| Crystal | Space group | Case | Method | Remark | Result |
|---|---|---|---|---|---|
| CoSbO4 | Cmmm | - | r²SCAN+U | - | net moment 0.00 μB/atom |
| NdNi2As2 | P4/nmm | - | r2SCAN meta-GGA | - | mean Bader charge (Nd) 1.61 e; mean Bader charge (Ni) -0.16 e; mean Bader charge (As) -0.64 e |
| TiTaPdPt | P4mm | - | r2SCAN meta-GGA | - | energy of formation -0.61 eV/atom |
| Fe₇Zn | I4/mmm, tetragonal | - | r2SCAN meta-GGA | - | permittivity at 633 nm (ε1) -2.9; permittivity at 633 nm (ε2) 16 |
| Sr₂CdP₂ | Cmc2₁, orthorhombic | - | HSE06 hybrid DFT | - | calculated band gap 1.66 eV |
| SrPd₃O₄ | Pm3̄n, cubic | - | r²SCAN+rVV10 | - | density 7.91 g/cm³; energy above competing phases -98 meV/atom; cohesive energy 4.68 eV/atom |
| 1T-TiSe2 | P-3m1 | dilute Pd solute | r²SCAN+rVV10 | it replaces Ti; with a chemical potential of -3.91 eV for the replaced atom | heat of solution from its element -0.54 eV |
| trigonal CaZn₂P₂(0001)/rock-salt MgO(100) heterojunction | - | - | r²SCAN+rVV10 with HSE06 band edges | - | valence offset (film less substrate) 2.47 eV; conduction offset (film less substrate) -2.73 eV |